Computed values

r2SCAN+rVV10 gives Na2TiSe3 [C2/c] a volume of the unit cell of 587.3 Å³ and a number of atoms in the cell of 24.